Simulation summary

Crystal & Symmetry & Case & Functional & Remark & Result & measured \\
\hline
orthorhombic Ba$_2$Bi$_2$O$_7$ & Imma, #74 & hole-type charge carriers & r2SCAN with spin–orbit coupling & The undoped crystal's own electrons and holes change the coefficient by 10 μV/K or more up to 10¹⁸ per cm³ at 600 K and up to 10²⁰ at 900 K, and the second set's often at heavier doping and lower temperature too. Those values, of which some even have their sign reversed, hang on the gap, and on giving electrons and holes the same relaxation time. r2SCAN usually makes a gap too narrow. HSE06 gives these bands a gap of 1.47 eV & Seebeck coefficient S at T = 900 K and doping concentration 1e+18 cm⁻³ -270 μV/K; Seebeck coefficient S at T = 900 K and doping concentration 1e+19 cm⁻³ 82 μV/K; Seebeck coefficient S at T = 900 K and doping concentration 1e+20 cm⁻³ 364 μV/K; Seebeck coefficient S at T = 900 K and doping concentration 1e+21 cm⁻³ 177 μV/K & - \\
monoclinic ScTaS$_4$ & C2/m, #12 & - & r2SCAN+rVV10 & - & electron effective mass along [010] 0.15 mₑ; effective mass m$_n$* for electrons 30° away from [101] 0.85 mₑ; effective mass m$_n$* for electrons 13° away from [10$\bar{1}$] 4.5 mₑ & - \\
monoclinic In$_4$Se$_3$S$_2$ & C2/m, #12 & - & r2SCAN+rVV10 & with most of the surface rearranged & particle elongation (Gibbs–Wulff construction) 1.321; equilibrium morphology flatness 1.08; surface area fraction of the dominant form on the equilibrium crystal shape 29 %; area-averaged γ of the equilibrium crystal shape (ECS) 0.35 J/m²; formation energy of a 5 nm nanoparticle -0.573 eV atom⁻¹; sphericity of the Wulff shape 0.89 & - \\
wurtzite lithium iodide & - & - & r2SCAN+rVV10 & - & ΔH$_f$ -1.36 eV atom⁻¹ & LiI (cubic, Fm-3m): formation enthalpy = -270.3 kJ/mol (298 K) \\